Calculated properties

[r2SCAN+rVV10 shifted to the HSE06 gap] triclinic PdAg₂SrCl₆ (space group P1, triclinic): refractive index n at 45° from [100] (λ = 589 nm) = 1.93, refractive index (589 nm, 20° from c) = 2.28, refractive index at 589 nm in another direction 45° from the a axis = 2.47
[r²SCAN] orthorhombic Ga₂NiSr₃ (space group Pnma, orthorhombic): shortest Ni–Ga bond length = 2.41 Å, shortest Sr–Ni bond length = 3.04 Å, shortest Sr–Ga bond length = 3.09 Å
[HSE] rhombohedral AlCdSbS (space group R3m, rhombohedral): maximum directional lattice thermal conductivity κ_lat at T = 300 K (BTE with HSE06 force constants) = 10.40 W/mK
[r2SCAN+rVV10] SrLa2GaN (space group P4/mmm): EFG Vzz (Sr) = -13.0 ×10²¹ V/m², strontium electric field gradient (EFG) asymmetry parameter = 0.00, absolute value of the nuclear quadrupole coupling constant of strontium = 95.7 MHz, maximum strontium nuclear quadrupole resonance (NQR) frequency = 16.0 MHz, EFG Vzz (La) = -29.9 ×10²¹ V/m², lanthanum electric field gradient (EFG) asymmetry parameter = 0.10
[r²SCAN] LiLuScTaO6 (space group Pm): net spin moment = 0.0 μB/atom
[r²SCAN] rock-salt HfN (space group Fm-3m, cubic) (remark: metallic, and in good metals electrons carry most of the heat): electronic thermal conductivity κe at 300 K estimated using the Wiedemann-Franz law = 47 W/mK, bulk modulus divided by modulus of rigidity = 1.73, longitudinal acoustic velocity = 6.04 km s⁻¹, shear sound velocity = 3.45 km s⁻¹, average elastic wave velocity vm = 3.83 km s⁻¹, characteristic Debye temperature Θ = 505 K, minimum lattice thermal conductivity = 1.4 W/mK [experimental value: Debye temperature = 421 K (calorimetric)]
[MACE-MPA-0 (machine-learned potential)] Sr2PdAuIn4 (space group Amm2): E_f = -0.6 eV/atom
[r²SCAN] orthorhombic Mg₆LaBa (space group Amm2, orthorhombic): absolute value of the nuclear quadrupole coupling constant of lanthanum = 22.4 MHz, maximum lanthanum nuclear quadrupole resonance (NQR) frequency = 4.71 MHz
[HSE] trigonal SnGeTe₃ (space group P-31m, trigonal): calculated band gap with SOC = 0.00 eV
[HSE] Cs2SrNiF6 (space group Fm-3m): calculated band gap Eg = 6.6 eV
[r2SCAN with HSE06 band edges] monoclinic Cd₂Cu₂Ba₂S₅ (space group C2/m, monoclinic), Li_Cd defect, growth conditions most conducive to defect formation (remark: further charges may be stable): energy of defect formation with the Fermi level at the gap centre = -0.25 eV
[r²SCAN] orthorhombic GaNb₄C₂ (space group Cmcm, orthorhombic): net spin moment = 0.0 μB/atom
[r2SCAN+U] monoclinic RuNiF₅ (space group C2/c, monoclinic): E_f = -1.9 eV/atom
[r²SCAN] rock-salt ScO: density of states at the Fermi energy = 0.45 per eV per atom
[r²SCAN] monoclinic ScLu₃O₆ (space group C2/m, monoclinic): V/N = 15 Å³ per atom
[r²SCAN] trigonal InBaTeO₆ (space group P312, trigonal): net spin moment = 0.1 μB/atom
[r²SCAN] monoclinic YS₂ (space group P2₁/c, monoclinic): shear modulus = 48 GPa, tensile modulus = 120 GPa
[r2SCAN+rVV10] orthorhombic NpBr₂Cl₃ (space group Imm2, orthorhombic): V/N = 39 Å³ per atom
[GGA-PBEsol] tetragonal Mg₂Sc₂Y (space group I4/mmm, tetragonal): calculated band gap Eg = 0.0 eV
[r2SCAN + spin-orbit coupling] BaCa2In6O12 (space group P-6), holes (remark: The holes are so heavy that they may hop rather than move in bands, which the calculation assumes): highest power factor normalised by the relaxation time at 300 K = 14 ×10¹⁰ W/(m K² s), highest power factor normalised by the relaxation time at 900 K = 18 ×10¹⁰ W/(m K² s)
[an optimally tuned hybrid (PBE-based, with a spin-orbit correction)] monoclinic Cd₂Ca₂P₃ (space group C2/m, monoclinic): excess of the minimum direct energy gap over Eg as predicted by the optimally tuned hybrid = 0.12 eV
[r²SCAN] monoclinic PtNiLa₂O₆ (space group C2/m, monoclinic), Pt_La (q = 0) defect, supercell size: 30 atoms, reference: pure elements (remark: not the ground state; doubtful): energy of formation = 10.0 eV
[r2SCAN+rVV10] C22H20N6O10Zn (space group P-1): ⟨q_Bader⟩(Zn) = 1.40 e, ⟨q_Bader⟩(C) = 0.59 e, ⟨q_Bader⟩(O) = -1.25 e, ⟨q_Bader⟩(N) = -1.33 e, ⟨q_Bader⟩(H) = 0.31 e
[r2SCAN+rVV10] MoSeS on BiTeCl: Eb = 12.16 meV/Å², interlayer distance d = 3.335 Å
[r2SCAN with HSE06 band edges] orthorhombic Ca₂BiO₆As (space group Cmc2₁, orthorhombic), Pb_Bi defect, growth conditions most conducive to defect formation: formation energy in the 0 charge state with the Fermi level at the valence band maximum = 0.59 eV, formation energy in the -1 charge state with the Fermi level at the valence band maximum = 2.30 eV
[HSE12s] Pt₂Sc₃, thin (10-10)-oriented layer, roughly 12 Å in thickness, outermost Pt sites occupied by Pd: DOS near EF (about ±0.2 eV) = 0.575 states/eV per atom
[GGA-PBEsol] K3Au3Sb2 (space group R-3m): density = 6.75 g cm⁻³
[r²SCAN] ScFe4B4 (space group P42/n): EFG Vzz (B) = 1.32 ×10²¹ V/m², boron electric field gradient (EFG) asymmetry parameter = 0.10, absolute value of the nuclear quadrupole coupling constant of boron = 1.29 MHz, maximum boron nuclear quadrupole resonance (NQR) frequency = 0.649 MHz
[GGA-PBEsol] tetragonal ordered Cs₀.₅Rb₀.₅In₀.₅Ga₀.₅O₂ (space group I-4, tetragonal), pressurized to 9 GPa: calculated lowest direct band-gap energy E_dir = 2.673 eV
[r2SCAN+SOC] orthorhombic ordered CsBr₀.₇₅I₀.₂₅ (space group Cmmm, orthorhombic): E_f = -2.1 eV/atom
[r2SCAN with HSE06 band edges] orthorhombic ZnSr₂O₃ (space group Pnma, orthorhombic), Li_Zn defect: PL FWHM (300 K, electron capture, initial charge 0) = 0.59 eV
[r2SCAN+U] orthorhombic FeNiMg₆O₈ (space group Pmmm, orthorhombic): distance to the convex hull = 18 meV per atom, density = 4.29 g cm⁻³